hexagonal MoHfN$_2$ (P$\bar{6}$m2), keeping the HfNbN$_2$ lattice; r2SCAN; lowest optical phonon at the zone centre (negative if imaginary) 78.99 cm⁻¹
TiNi2Pt (Fm-3m); EAM (force field); lowest optical phonon at the zone centre (negative if imaginary) 155.4 cm⁻¹
hexagonal Sn$_3$P$_4$ (P6$_3$/m); LDA; lowest optical phonon at the zone centre (negative if imaginary) -146.2 cm⁻¹
Ti2Nb4C3 (P-3m1); PET-OMat-S (machine-learned potential); lowest optical phonon at the zone centre (negative if imaginary) 43.81 cm⁻¹
hexagonal W$_2$CSi (P$\bar{6}$m2); PBEsol; lowest optical phonon at the zone centre (negative if imaginary) 145.2 cm⁻¹; resistivity from phonons at 300 K (in the basal plane) 25.38 μΩ cm; resistivity from phonons at 300 K (along c) 11.66 μΩ cm; electron-phonon coupling constant λ 0.310; electrons' mean free path at 300 K 8.770 nm
antifluorite Rb$_2$S, P = 4 GPa; LDA; lowest optical phonon at the zone centre (negative if imaginary) 104.8 cm⁻¹; mean electronic relative permittivity 3.542; long-wavelength refractive index (mean over directions) 1.882; birefringence (extraordinary less ordinary index) 0.000
C15 V$_2$Ta; PBEsol; lowest optical phonon at the zone centre (negative if imaginary) 155.4 cm⁻¹; electron-phonon coupling constant λ 0.867; electrons' mean free path at 300 K 1.633 nm
tetragonal Al$_2$CuNi (P4/mmm); PBEsol; lowest optical phonon at the zone centre (negative if imaginary) 151.9 cm⁻¹; resistivity from phonons at 300 K (in the basal plane) 5.735 μΩ cm; resistivity from phonons at 300 K (along c) 6.374 μΩ cm; electron-phonon coupling constant λ 0.238; electrons' mean free path at 300 K 22.42 nm
rhombohedral NaN$_3$ (R$\bar{3}$m), P = 7.5 GPa; PBEsol; lowest optical phonon at the zone centre (negative if imaginary) 151.9 cm⁻¹
2H-SnS2 (P-3m1), +0.5% biaxial strain in the (0001) plane; PBE+D3(BJ); lowest optical phonon at the zone centre (negative if imaginary) 199.4 cm⁻¹
tetragonal Al$_2$InPAs$_2$ (I$\bar{4}$m2); PET-OMat-S+D3(BJ) (machine-learned potential); lowest optical phonon at the zone centre (negative if imaginary) 58.87 cm⁻¹
tetragonal Al$_2$RhTa (P4/mmm); r2SCAN; lowest optical phonon at the zone centre (negative if imaginary) 110.8 cm⁻¹